Computed values

- Tl3AlS3 [P21/c, monoclinic]: r2SCAN+rVV10 field gradient Vzz (Al) -1.40 ×10²¹ V/m², field gradient's asymmetry (Al) 0.83, quadrupole coupling size (Al) 4.96 MHz, highest NQR line (Al) 1.35 MHz
- Y2FeIr3P4 [P-4m2, tetragonal]: DFT-r2SCAN field gradient Vzz (Y) 1.15 ×10²¹ V/m², field gradient's asymmetry (Y) 0.64, field gradient's asymmetry (Fe) 0.00
- Ca3MgIn2 [P4/mmm]: DFT-r2SCAN field gradient Vzz (Mg) 0.37 ×10²¹ V/m², field gradient's asymmetry (Mg) 0.00, quadrupole coupling size (Mg) 1.80 MHz, highest NQR line (Mg) 0.541 MHz, field gradient Vzz (In) -1.91 ×10²¹ V/m², field gradient's asymmetry (In) 0.00
- Rb2BaNpSe4 [P2/m, monoclinic]: r2SCAN+rVV10 field gradient Vzz (Ba) 7.80 ×10²¹ V/m², field gradient's asymmetry (Ba) 0.99, quadrupole coupling size (Ba) 44.5 MHz, highest NQR line (Ba) 25.6 MHz
- K2TcBr2Cl4 [C2/m, monoclinic]: r2SCAN+rVV10 field gradient Vzz (K) 0.25 ×10²¹ V/m², field gradient's asymmetry (K) 0.29, quadrupole coupling size (K) 0.367 MHz, highest NQR line (K) 0.186 MHz, field gradient Vzz (Tc) 2.76 ×10²¹ V/m², field gradient's asymmetry (Tc) 0.03
- Cu3Mo2O10 [P21/c, monoclinic]: DFT-r2SCAN field gradient Vzz (Mo) 2.57 ×10²¹ V/m², field gradient's asymmetry (Mo) 0.55, quadrupole coupling size (Mo) 1.36 MHz, highest NQR line (Mo) 0.389 MHz
- Ca2HoTaO6 [P21/c]: DFT-r2SCAN field gradient Vzz (Ca) -2.69 ×10²¹ V/m², field gradient's asymmetry (Ca) 0.52, quadrupole coupling size (Ca) 2.65 MHz, highest NQR line (Ca) 0.552 MHz, field gradient Vzz (Ta) 6.31 ×10²¹ V/m², field gradient's asymmetry (Ta) 0.97
- VWRu [P4/nmm, tetragonal]: DFT-r2SCAN field gradient Vzz (Ru) -1.11 ×10²¹ V/m², field gradient's asymmetry (Ru) 0.00, quadrupole coupling size (Ru) 12.4 MHz, highest NQR line (Ru) 3.72 MHz
- Pd8CuSb2 [Immm, orthorhombic]: DFT-r2SCAN field gradient Vzz (Cu) 0.77 ×10²¹ V/m², field gradient's asymmetry (Cu) 0.72, quadrupole coupling size (Cu) 4.09 MHz, highest NQR line (Cu) 2.21 MHz, field gradient Vzz (Sb) -2.72 ×10²¹ V/m², field gradient's asymmetry (Sb) 0.52
- Sr2ZnO2IBr [I4mm]: r2SCAN+rVV10 field gradient Vzz (Zn) 14.1 ×10²¹ V/m², field gradient's asymmetry (Zn) 0.00, quadrupole coupling size (Zn) 41.7 MHz, highest NQR line (Zn) 12.5 MHz, field gradient Vzz (O) 6.14 ×10²¹ V/m², field gradient's asymmetry (O) 0.46
- Mg2CoNiAs2 [Ibam]: DFT-r2SCAN field gradient Vzz (Mg) -0.99 ×10²¹ V/m², field gradient's asymmetry (Mg) 0.04, quadrupole coupling size (Mg) 4.76 MHz, highest NQR line (Mg) 1.43 MHz, field gradient Vzz (Co) 2.69 ×10²¹ V/m², field gradient's asymmetry (Co) 0.59
- B33 HfPt: DFT-r2SCAN field gradient Vzz (Hf) 1.87 ×10²¹ V/m², field gradient's asymmetry (Hf) 0.73, quadrupole coupling size (Hf) 152 MHz, highest NQR line (Hf) 30.8 MHz
- Ba2Pd5Ga4 [Fmmm, orthorhombic]: DFT-r2SCAN field gradient Vzz (Ba) -8.18 ×10²¹ V/m², field gradient's asymmetry (Ba) 0.86, quadrupole coupling size (Ba) 46.7 MHz, highest NQR line (Ba) 26.0 MHz, field gradient Vzz (Ga) -8.05 ×10²¹ V/m², field gradient's asymmetry (Ga) 0.31
- ScTiNb [P4/nmm, tetragonal]: DFT-r2SCAN field gradient Vzz (Sc) -1.22 ×10²¹ V/m², field gradient's asymmetry (Sc) 0.09, quadrupole coupling size (Sc) 6.49 MHz, highest NQR line (Sc) 1.39 MHz, field gradient Vzz (Ti) 1.64 ×10²¹ V/m², field gradient's asymmetry (Ti) 0.21
- Ni2RuInC [P4/mmm, tetragonal]: DFT-r2SCAN field gradient Vzz (Ni) -3.19 ×10²¹ V/m², field gradient's asymmetry (Ni) 0.39, quadrupole coupling size (Ni) 12.5 MHz, highest NQR line (Ni) 6.40 MHz, field gradient Vzz (Ru) -7.13 ×10²¹ V/m², field gradient's asymmetry (Ru) 0.00
- C22H16N2 [P-1]: r2SCAN+rVV10 field gradient Vzz (N) -9.27 ×10²¹ V/m², field gradient's asymmetry (N) 0.29, quadrupole coupling size (N) 4.58 MHz, highest NQR line (N) 3.76 MHz